DFT results

t-lanthanum niobate, substitutional chlorine on the oxygen site (Cl(O)) by r2SCAN with HSE06 band edges (remark: further charges may be stable) -> number of unpaired electrons in the +1 charge state 0.00, number of unpaired electrons in the 0 charge state 1
tetragonal HgCd3Te4 [I-42m], tellurium-on-mercury antisite (Te(Hg)) by r2SCAN+rVV10 with HSE06 band edges (remark: further charges may be stable) -> number of unpaired electrons in the +2 charge state 0.00, number of unpaired electrons in the +1 charge state 1, number of unpaired electrons in the 0 charge state 0.00, number of unpaired electrons in the -2 charge state 0.00
tetragonal Cd3ZnTe4 [I-42m], cadmium vacancy (V(Cd)), 2a position with (x, y, z) = (0, 0, 0) by r2SCAN+rVV10 with HSE06 band edges -> number of unpaired electrons in the +2 charge state 0.00, number of unpaired electrons in the 0 charge state 0.00, number of unpaired electrons in the -1 charge state 1, number of unpaired electrons in the -2 charge state 0.00
monoclinic dysprosium oxide [C2/m], substitutional sulfur on the oxygen site (S(O)), 2a position with (x, y, z) = (0, 0, 0) by r2SCAN with HSE06 band edges (remark: further charges may be stable) -> number of unpaired electrons in the +3 charge state 1, number of unpaired electrons in the +2 charge state 0.00, number of unpaired electrons in the +1 charge state 1, number of unpaired electrons in the 0 charge state 0.00, number of unpaired electrons in the -2 charge state 0.00
monoclinic ditellurium pentoxide [P21], oxygen vacancy (V(O)), 2a position with (x, y, z) = (0.17, 0.58, 0.79) by r2SCAN with HSE06 band edges (remark: further charges may be stable) -> number of unpaired electrons in the +2 charge state 0.00, number of unpaired electrons in the 0 charge state 0.00, number of unpaired electrons in the -1 charge state 1, number of unpaired electrons in the -2 charge state 0.00
orthorhombic scandium tantalate [Pnc2], substitutional vanadium on the scandium site by r2SCAN with HSE06 band edges (remark: further charges may be stable) -> number of unpaired electrons in the +2 charge state 0.00, number of unpaired electrons in the +1 charge state 1, number of unpaired electrons in the 0 charge state 2, number of unpaired electrons in the -1 charge state 3
monoclinic Cu2P7 [C2/m], phosphorus vacancy (V(P)), Wyckoff 8j, x = 0.02, y = 0.25, z = 0.58 by r2SCAN with HSE06 band edges (remark: further charges may be stable) -> number of unpaired electrons in the 0 charge state 1, number of unpaired electrons in the -1 charge state 0.00
orthorhombic lead tetraborate [Pmn21], substitutional beryllium on the boron site (Be(B)), 4b position, fractional coordinates 0.25, 0.82, 0.97 by r2SCAN with HSE06 band edges (remark: further charges may be stable) -> number of unpaired electrons in the 0 charge state 1, number of unpaired electrons in the -1 charge state 0.00
In2AlN3 [Cmc21], In vacancy by r2SCAN with HSE06 band edges (remark: further charges may be stable) -> number of unpaired electrons in the +3 charge state 0.00, number of unpaired electrons in the 0 charge state 3, number of unpaired electrons in the -1 charge state 2, number of unpaired electrons in the -2 charge state 1
tetragonal hafnium oxide [P42/nmc], substitutional nickel on the hafnium site (Ni(Hf)) by r2SCAN with HSE06 band edges (remark: further charges may be stable) -> number of unpaired electrons in the -4 charge state 0.00
rhombohedral Sr4Se3S [R-3m], substitutional nitrogen on the sulfur site (N(S)) by r2SCAN+rVV10 with HSE06 band edges -> number of unpaired electrons in the +2 charge state 1, number of unpaired electrons in the +1 charge state 0.00, number of unpaired electrons in the 0 charge state 1, number of unpaired electrons in the -1 charge state 0.00
ZnO2 [Pa-3], interstitial H by r2SCAN with HSE06 band edges -> number of unpaired electrons in the +1 charge state 0.00, number of unpaired electrons in the 0 charge state 1, number of unpaired electrons in the -1 charge state 0.00